First-principles data

When WTiN (P31m) is calculated with MACE-MPA-0 (machine-learned potential), the lowest ω_opt(Γ) (< 0 if imaginary) is 54.64 cm^-1.

We ran DFT (PBEsol) on CoMnGe (P-62m) and found that its lowest ω_opt(Γ) (< 0 if imaginary) is 84.06 cm^-1.

When CdK₂GeTe₄ (I-4) is calculated with DFT (PBEsol), the lowest ω_opt(Γ) (< 0 if imaginary) is 20.89 cm^-1.

We ran r2SCAN meta-GGA on GaAu (Pnma) and found that its lowest ω_opt(Γ) (< 0 if imaginary) is 40.16 cm^-1.

We ran HSE06 hybrid DFT on B2 IrAl (Pm-3m) (-2.25% uniaxial strain along [001]) and found that its lowest ω_opt(Γ) (< 0 if imaginary) is 298.8 cm^-1.

We ran DFT (PBEsol) on BiSn₃In (P2₁/m) and found that its lowest ω_opt(Γ) (< 0 if imaginary) is 20.86 cm^-1.

We ran HSEsol on Al₂Pt₅Y (I4/mmm) and found that its lowest ω_opt(Γ) (< 0 if imaginary) is 78.34 cm^-1.

When ZrNaRb₂OF₅ (I4mm) is calculated with SevenNet-l3i5 (machine-learned potential), the lowest ω_opt(Γ) (< 0 if imaginary) is -28.39 cm^-1.

We ran r2SCAN meta-GGA on cubic perovskite ZrBaO₃ (ε_[001] = -1%, uniaxial) and found that its lowest ω_opt(Γ) (< 0 if imaginary) is 103.3 cm^-1, its ε∞ (isotropic average) is 4.484, its static refractive index n(0) averaged over directions is 2.118 and its linear birefringence (e-ray index minus o-ray index) is 0.004. As measured, unstrained ZrBaO3 (Pm-3m) has an electronic permittivity of 4.

We ran MACE-MPA-0 (machine-learned potential) on RhGeO4 (Cmmm) (+2% uniaxial strain along [010]) and found that its lowest ω_opt(Γ) (< 0 if imaginary) is 88.42 cm^-1.

When GaLiGeSeS₃ (P1) is calculated with PET-OMat-S+D3(BJ) (machine-learned potential), the lowest ω_opt(Γ) (< 0 if imaginary) is 84.53 cm^-1.

When Ga₂PAs (R-3m) is calculated with r2SCAN meta-GGA, the lowest ω_opt(Γ) (< 0 if imaginary) is 52.54 cm^-1, the orientation-averaged phonon thermal conductivity at 300 K is 32.83 W/(m K), the 300 K lattice thermal conductivity (LTC) transverse to the c axis is 33.78 W/(m K), the lattice thermal conductivity κL along c at 300 K is 30.92 W/(m K) and the directionally averaged lattice thermal conductivity at 300 K without isotope scattering is 33.82 W/(m K). Experimentally, GaP0.5As0.5 (alloy, F-43m) has a thermal conductivity of 0.14 W/(cm K) (polycrystal, 273 K, Te-, Se- or Si-doped, n = 2-4e18 cm-3).

We ran MACE-MPA-0 (machine-learned potential) on MoMnTa₈ (P-1) (pressure: 2.5 GPa) and found that its lowest ω_opt(Γ) (< 0 if imaginary) is 100.6 cm^-1.

We ran DFT (PBEsol) on AlIn₄As₅ (R3m) and found that its lowest ω_opt(Γ) (< 0 if imaginary) is 31.58 cm^-1, its orientation-averaged phonon thermal conductivity at 300 K is 15.48 W/(m K), its 300 K lattice thermal conductivity (LTC) transverse to the c axis is 17.67 W/(m K) and its directionally averaged lattice thermal conductivity at 300 K without isotope scattering is 15.50 W/(m K).

When NbCuO₃ (R-3) is calculated with MACE-MPA-0 (machine-learned potential), the lowest ω_opt(Γ) (< 0 if imaginary) is 70.74 cm^-1.

We ran HSE06 hybrid DFT on α-ThSi2-type LaGe₂ (I4₁/amd) (ε_[001] = +1.5%, uniaxial) and found that its lowest ω_opt(Γ) (< 0 if imaginary) is 60.29 cm^-1.

When ZnHg3S2Te2 (R3m) is calculated with PET-MAD-S 1.6 (machine-learned potential), the lowest ω_opt(Γ) (< 0 if imaginary) is 18.08 cm^-1.

When Ca₂SrBaO₂Te₂ (P3m1) ((0001) biaxial strain, ε = +3.6%) is calculated with r2SCAN meta-GGA, the lowest ω_opt(Γ) (< 0 if imaginary) is 43.92 cm^-1, the ε∞ (isotropic average) is 4.163, the static refractive index n(0) averaged over directions is 2.040 and the linear birefringence (e-ray index minus o-ray index) is -0.016.

We ran PET-MAD-S 1.6 (machine-learned potential) on Ba2LiCu (P4/mmm) and found that its lowest ω_opt(Γ) (< 0 if imaginary) is 46.64 cm^-1.

When tetragonal SrC2 (I4/mmm) (-2.4% biaxial strain in the (110) plane) is calculated with DFT (PBEsol), the lowest ω_opt(Γ) (< 0 if imaginary) is 172.2 cm^-1.

When PbSbNO₂ (Ima2) is calculated with r2SCAN meta-GGA, the lowest ω_opt(Γ) (< 0 if imaginary) is -76.48 cm^-1.

We ran GFN1-xTB (tight binding) on AlGa₃As₃N (Pmm2) and found that its lowest ω_opt(Γ) (< 0 if imaginary) is 56.30 cm^-1.

When Ru₄Nb₅Hf₃ (I4/mmm) (ε_[001] = +1%, uniaxial) is calculated with DFT (PBEsol), the lowest ω_opt(Γ) (< 0 if imaginary) is 78.71 cm^-1.

When AuRb₂F₅ (P4/mmm) is calculated with HSE06 hybrid DFT, the lowest ω_opt(Γ) (< 0 if imaginary) is -43.98 cm^-1.